Simulation summary

* tetragonal zinc aluminum selenide (ZnAl$_2$Se$_4$) (I-4), vacancy on the zinc sublattice: HSE (-/2-) double acceptor level above the valence band 1.22 eV, (-/2-) double acceptor level below the conduction band 2.08 eV
* BiB2O4F (P32), Bi vacancy: DD-RSH-CAM (2+/+) double donor level above the valence band 1.87 eV, (2+/+) double donor level below the conduction band 5.53 eV, (+/0) donor level below the conduction band 4.98 eV, (0/-) acceptor level above the valence band 2.98 eV, (0/-) acceptor level below the conduction band 4.41 eV
* orthorhombic Be$_2$PN$_3$ (Cmc2$_1$), lithium interstitial: r²SCAN with HSE06 band edges (remark: further charges may be stable) (+/0) donor level above the valence band 5.20 eV, (+/0) donor level below the conduction band 1.13 eV
* monoclinic lutetium pyrosilicate (Lu$_2$Si$_2$O$_7$) (C2/m), chlorine atom occupying an oxygen lattice site, Wyckoff 8j, x = 0.24, y = 0.15, z = 0.22: r²SCAN with HSE06 band edges (+/-) transition level above the valence band 4.91 eV, (+/-) transition level below the conduction band 1.63 eV
* BeSiP2 (I-42d), As on Si's site: DD-RSH-CAM (+/0) donor level above the valence band 1.62 eV, (+/0) donor level below the conduction band 0.32 eV
* tetragonal ordered BeTe$_{0.6}$Se$_{0.4}$ (I-4m2), tellurium self-interstitial: r²SCAN with HSE06 band edges (remark: further charges may be stable) (2+/0) transition level above the valence band 0.22 eV, (2+/0) transition level below the conduction band 2.44 eV
* MgTa2O6 (Pbcn), interstitial O: r²SCAN with HSE06 band edges (+/0) donor level above the valence band 1.55 eV, (+/0) donor level below the conduction band 4.21 eV, (0/2-) transition level above the valence band 3.04 eV, (0/2-) transition level below the conduction band 2.72 eV
* 3C-silicon carbide (F-43m), strontium atom occupying a silicon lattice site: r²SCAN with HSE06 band edges (2+/+) double donor level above the valence band 0.65 eV, (+/0) donor level above the valence band 1.18 eV, (+/0) donor level below the conduction band 1.05 eV, (0/-) acceptor level above the valence band 1.69 eV, (0/-) acceptor level below the conduction band 0.54 eV